Simulation summary

We ran HSE06 on trigonal Ca2H3I (P-3m1, no. 164) and found that its calculated band gap is 2.4 eV. When orthorhombic Hf2PdPt3 (Pmc21, no. 26) is calculated with r²SCAN, the volume is 17 Å³/atom. We ran HSE06 on orthorhombic InGaPSb (Pmm2, no. 25) and found that its calculated smallest direct gap is 0.561 eV. When trigonal Na2CaO2 (P-3m1, no. 164) is calculated with PET-OMat-S+D3(BJ) (machine-learned potential), the bulk modulus is 69 GPa. When tetragonal KMnSb (P4/nmm, no. 129) is calculated with r2SCAN+rVV10, the electrons per atom (filled shells, K 3p) is 6.0, the band centre from the valence band top (filled shells, K 3p) is -14.71 eV, the electrons per atom (filled shells, Mn 3d) is 5.5, the band centre from the valence band top (filled shells, Mn 3d) is -3.15 eV, the electrons per atom (filled shells, Sb 5s) is 1.7 and the band centre from the valence band top (filled shells, Sb 5s) is -8.93 eV. We ran r2SCAN shifted to the HSE06 gap on rhombohedral CaGeF6 (R-3, no. 148) and found that its refractive index at long wavelengths is 1.39, its electronic permittivity is 1.94, its refractive index at 589 nm is 1.40, its birefringence at long wavelengths is 0.001, its birefringence at 589 nm is 0.001 and its Abbe number is 110. We ran r2SCAN with spin–orbit coupling on monoclinic CaAs2 (P21/m, no. 11) (remark: The undoped crystal's own electrons and holes change the coefficient by 10 μV/K or more up to 10¹⁹ per cm³ at 300 K, up to 10¹⁹ at 600 K and up to 10²⁰ at 900 K, and the second set's often at heavier doping and lower temperature too. Those values, of which some even have their sign reversed, hang on the overlap, and on giving electrons and holes the same relaxation time. r2SCAN can close a real gap) and found that its undoped Seebeck coefficient (600 K) is -28 μV/K and its undoped Seebeck coefficient (900 K) is -40 μV/K. We ran r²SCAN on Sr2Pt4ZnGe3 (P-4m2) and found that its mean Bader basin volume (Sr) is 17.6 Å³, its mean Bader basin volume (Pt) is 24.4 Å³, its mean Bader basin volume (Zn) is 13.8 Å³ and its mean Bader basin volume (Ge) is 16.5 Å³. When the cubic AlP (110)/tetragonal Bi2O2Se (103) interface is calculated with r2SCAN+rVV10 with HSE06 band edges, the valence offset (film less substrate) is -0.15 eV. When tetragonal V5W2Fe (I4/mmm, no. 139) is calculated with r2SCAN with spin–orbit coupling, the orbital moments (spins along c, W) is -0.005 μB, the orbital moments (spins along a, W) is -0.003 μB and the orbital moments (spins along a, Fe) is 0.049 μB. When K3MgCl5 (I4/mcm) is calculated with r2SCAN+rVV10, the nearest neighbours (Mg–Cl) is 2.31 Å and the nearest neighbours (K–Cl) is 3.05 Å. When rhombohedral Y3BiS6 (R-3, no. 148) is calculated with HSE06, the calculated band gap is 2.9 eV. When a (210)-oriented surface of cubic ZnBe3Se4 (P-43m, no. 215) is calculated with r²SCAN, the surface energy is 0.7 J/m2. When tetragonal MgZr2Ir2 (P4/mbm, no. 127) is calculated with r²SCAN, the interband ε2 (3 eV) is 15 and the interband ε2 (5 eV) is 13. When tetragonal Hf2ZrInB (P4/mmm, no. 123) is calculated with r²SCAN, the states at the Fermi level per eV per atom of its element (Hf 5d) is 0.74, the states at the Fermi level per eV per atom of its element (Zr 4d) is 0.77, the states at the Fermi level per eV per atom of its element (In 5s) is 0.001, the states at the Fermi level per eV per atom of its element (In 5p) is 0.015 and the states at the Fermi level per eV per atom of its element (B 2p) is 0.083. We ran r²SCAN on rhombohedral La3MgPt8 (R3m, no. 160) and found that its states at Fermi level with spin-orbit coupling is 0.45 per eV per atom and its cohesive energy with spin-orbit coupling is 5.58 eV/atom.